1. SnGaCuS₄ (#82): r2SCAN average volume of copper atoms by Bader partitioning 14.1 Å3, average volume of gallium atoms by Bader partitioning 12.5 Å3, average volume of tin atoms by Bader partitioning 18.5 Å3, average volume of sulfur atoms by Bader partitioning 27.2 Å3
2. Sn₄CuCa (#63): r2SCAN average volume of calcium atoms by Bader partitioning 15.4 Å3, average volume of copper atoms by Bader partitioning 16.2 Å3, average volume of tin atoms by Bader partitioning 29.7 Å3